PdNi$_{2}$B (No. 63) (biaxially strained by -0.5% in the (001) plane) was studied in r2SCAN meta-GGA, where its density of states N(E) averaged over approximately E$_{F}$ ± 0.2 eV equals 0.586 states/eV per atom, its ΔE vs. the undeformed cell equals 0.311 meV per atom and its mean in-plane stress (negative in compression) equals -1.069 GPa. Within r2SCAN meta-GGA, Mo6Fe11C5 (C2/m) is found to have a mean atoms-in-molecules (AIM) basin volume for Mo of 13.5 Å^3, a mean atoms-in-molecules (AIM) basin volume for Fe of 10.8 Å^3 and a mean atoms-in-molecules (AIM) basin volume for C of 9.3 Å^3. BaSrLa$_{2}$Sc$_{2}$HfRu$_{2}$As$_{2}$O$_{8}$ (No. 107) was studied in r2SCAN meta-GGA, where its heat of formation equals -2.91 eV atom⁻¹. Ta$_{10}$Pt$_{18}$B$_{9}$ (No. 164) (spin-unpolarized) was studied in r2SCAN meta-GGA, where its ρ equals 18.17 g/cm³, its atomisation energy per atom equals 7.02 eV atom⁻¹ and its DOS at the Fermi level equals 0.447 per eV per atom. Within r2SCAN+rVV10, RbCl5 (Cm) is found to have a volume per atom of 30.3 Å^3/atom. Within r2SCAN meta-GGA, Hf3Zr3IrBi2 (P-62m, No. 189) is found to have a Re(ε) at 633 nm of 2.0 and an imaginary part of the dielectric function at 633 nm of 24. Within r2SCAN+rVV10, a-(SiO$_{2}$)$_{0.628}$(Al$_{2}$O$_{3}$)$_{0.163}$(GeO$_{2}$)$_{0.209}$ (remark: a learned potential made the glass) is found to have a mass density of 2.688 g/cm³, a modulus of elasticity in tension of 70.642 GPa, an average coordination number of the cations of 4.052, a bond length averaged over all bonds of 1.685 Å and a formation energy of -2.761 eV atom⁻¹. Cs$_{2}$PdPu$_{3}$O$_{12}$ (No. 148) was studied in r2SCAN+U, where its E_above_hull equals 65 meV per atom and its ρ equals 6.73 g/cm³. Within optB86b-vdW, Hf$_{3}$Si$_{2}$ (No. 127) is found to have a density of states N(E) averaged over approximately E$_{F}$ ± 0.2 eV of 0.718 states/eV per atom. CsAlH$_{2}$ (No. 63) was studied in PET-OMat-S (machine-learned potential), where its Hill shear modulus equals 8.05 GPa, its modulus of elasticity (Hill average) equals 20.56 GPa, its ν$_{H}$ equals 0.278, its polycrystalline longitudinal sound velocity equals 3.073 km/s, its polycrystalline shear wave velocity equals 1.705 km/s and its Debye characteristic temperature from elastic data equals 195.3 K. The (100) surface of Mg3Pb4Se7 (C2/m) (8.3 Å film) was studied in vdW-DF2, where its valence band maximum below the vacuum level equals 5.10 eV. Aluminum replacing nickel in TiNiP (No. 62) (1 out of 8) was studied in DFT (PBEsol), where its density of states N(E) averaged over approximately E$_{F}$ ± 0.4 eV equals 0.606 states/eV per atom. Within r2SCANh, YSc3O6 (Ia-3) is found to have a theoretical direct gap E$_{g}$^dir of 5.18 eV, a ρ of 4.23 g/cm³ and an E$_{compound}$ − E$_{competing}$ phases of 34 meV per atom. Within r2SCAN meta-GGA, a neutral missing oxygen atom in mayenite electride (Ca$_{6}$Al$_{7}$O$_{16}$) (16c site (0.07, 0.07, 0.07), under O-rich conditions) is found to have a formation energy E$_{f}$ of 6.34 eV. Within r2SCAN meta-GGA, Ti$_{24}$Mo$_{8}$C$_{24}$N (No. 25) (spin-unpolarized) is found to have a volume per atom of 11.1 Å^3/atom. Li vacancy in Li2ZnSnSe4 (Pc) (site 2a at 0.25 0.34 0.76, in the growth that favours it most) was studied in r2SCAN with HSE06 band edges (remark: further charges may be stable), where its ΔE$_{f}$(q = 0) with the Fermi energy at the VBM equals 1.10 eV and its ΔE$_{f}$(q = -1) with the Fermi energy at the VBM equals 1.83 eV. Sc$_{3}$O (11$\bar{2}$1) (No. 193) (terminated by a half layer of O, with Sc beneath) was studied in r2SCAN meta-GGA, where its out-of-plane displacement of outer oxygen atoms (positive away from the slab centre) equals -1.66 Å. Interstitial H in PdS2 (P21/c) was studied in r2SCAN+rVV10, against HSE06's band edges, where its donor depth below E$_{c}$ equals 0.57 eV, its acceptor level position above E$_{v}$ equals 0.92 eV, its deepest defect transition level, from the nearer of the VBM and CBM equals 0.57 eV and its E$_{f}$(H_i⁺, E$_{F}$ = E$_{VBM}$) equals 0.70 eV. Within r2SCAN meta-GGA, TiGa3 (Pm-3m) is found to have a Ti 3d orbital occupancy per atom of 3.1, an occupied Ti 3d band center relative to the Fermi level of -2.33 eV, a Ga 4s orbital occupancy per atom of 1.0, an occupied Ga 4s band center relative to the Fermi level of -7.13 eV, a Ga 4p orbital occupancy per atom of 2.1 and an occupied Ga 4p band center relative to the Fermi level of -4.71 eV. Mg$_{2}$Au$_{8}$Sb (No. 12) was studied in r2SCAN meta-GGA, where its average interband contribution to Im(ε) in the 800–2500 nm range equals 61. AgIn$_{2}$AsTe$_{2}$ (No. 119) (temperature: 300) was studied in HSE06 hybrid DFT, where its lattice thermal cond. κ$_{latt}$ ∥ c (T = 300 K, HSE06, Boltzmann eq.) equals 1.76 W m-1 K-1. Within r2SCAN+rVV10 with HSE06 band edges, the MgWO$_{4}$(010)/Bi(0001) interface is found to have an n-type Schottky barrier of 1.25 eV. Within r2SCAN meta-GGA, MgPt5As (P4/mmm) is found to have an elastic modulus c$_{11}$ of 290 GPa, an elastic modulus c$_{12}$ of 179 GPa, an elastic modulus c$_{13}$ of 151 GPa, an elastic modulus c$_{33}$ of 284 GPa, an elastic modulus c$_{44}$ of 79.6 GPa and an elastic modulus c$_{66}$ of 114 GPa. Li$_{5}$Ti$_{2}$V$_{3}$O$_{10}$ (No. 2) was studied in Boltzmann equation in r2SCAN+U, where its coherence fraction κ$_{C}$/κ$_{L}$ at 300 K (r2SCAN+U, BTE) equals 10.93 % and its mode-averaged phonon linewidth normalized by frequency at 300 K in r2SCAN with a Hubbard U correction equals 2.7 %. Hf$_{4}$C$_{3}$Se (No. 65) was studied in r2SCAN meta-GGA, where its volume per atom equals 14.2 Å^3/atom. Within DD-RSH-CAM, interstitial H in RbSmO2 (R-3m) (remark: 4f levels left out) is found to have a (+/-) transition level above the valence band of 4.77 eV and a (+/-) transition level below the conduction band of 1.75 eV. Within r2SCAN meta-GGA, Hf$_{3}$In (No. 139) is found to have a B$_{0}$ of 110 GPa. FrTmHgSe3 (Cmcm) was studied in r2SCAN+rVV10 shifted to the HSE06 gap, where its n$_{a}$(589 nm) equals 2.67, its refractive index for 589 nm light polarised parallel to the b-axis equals 2.50 and its refractive index for 589 nm light polarised parallel to the c-axis equals 2.81. Within r2SCAN meta-GGA, Sc10In3Te3 (P-62m) is found to have a Sc 3d orbital occupancy per atom of 1.9, an occupied Sc 3d band center relative to the Fermi level of -1.47 eV, an In 5s orbital occupancy per atom of 1.3, an occupied In 5s band center relative to the Fermi level of -5.83 eV, an In 5p orbital occupancy per atom of 2.9 and an occupied In 5p band center relative to the Fermi level of -1.78 eV. ScHfO (No. 129) was studied in SevenNet-0 (machine-learned potential), where its heat of formation equals -1.96 eV atom⁻¹. Within HSE06 hybrid DFT, Sr(NO$_{3}$)$_{2}$ (No. 205) is found to have a theoretical direct gap E$_{g}$^dir of 5.98 eV, a theoretical band gap with SOC of 5.97 eV, a ρ of 2.91 g/cm³ and an E$_{compound}$ − E$_{competing}$ phases of -381 meV per atom. When it is measured, the density is 2.99 g/cm³ (288 to 298 K). Within r2SCAN+D3, a-Ge$_{14}$Si$_{18}$Se$_{68}$ (at.%) (remark: a learned potential made the glass) is found to have a formation energy of -0.293 eV atom⁻¹.